Calculated properties

MgMnO4 (C2221, orthorhombic)
functional: r2SCAN+U
calculated bandgap: 0.00 eV

ZrAuGaAl (Pmmm, orthorhombic)
functional: r²SCAN
ΔHf: -0.58 eV/atom

CuScZr2N4 (P-3m1)
functional: a learned potential, on a structure that the potential relaxed and DFT didn't
volume of the MLFF-optimized structure without DFT optimization: 12.65 Å^3/atom
formation energy from a machine-learning potential on its own relaxed structure without DFT relaxation: -1.481 eV/atom
ΔE_MLIP vs. competing phases (MLIP-relaxed, not DFT-relaxed): 45 meV/atom

Cr6RuPd (Pm-3)
functional: PBEsol+DMFT
largest screened d-shell local moment in the paramagnetic phase: 0.391 μB
max. d-shell μ_inst: 2.070 μB
quasiparticle mass renormalization: 1.392